- VMoO5 [P4/nmm]: r²SCAN+U unit-cell volume (14 atoms) 193.5 Å³, volume per atom 13.82 Å³
- barium hexaboride [Pm-3m]: LAK volume of the conventional unit cell 79.39 Å³, number of atoms in the cell 7